According to r2SCAN, Al$_{5}$CuSe$_{8}$ (C2) has a highest linear electro-optical (Pockels) coefficient of 1.75 pm/V, a maximum electro-optic figure of merit n³r of 25.2 pm/V and a max. EO figure of merit n³r/ε$_{r}$ (ε$_{r}$ parallel to the field) of 3.00 pm/V.
According to r2SCAN, Al$_{2}$CaN$_{6}$Si$_{2}$Sr (P1) has a highest linear electro-optical (Pockels) coefficient of 1.72 pm/V, a maximum electro-optic figure of merit n³r of 16.1 pm/V and a max. EO figure of merit n³r/ε$_{r}$ (ε$_{r}$ parallel to the field) of 1.36 pm/V.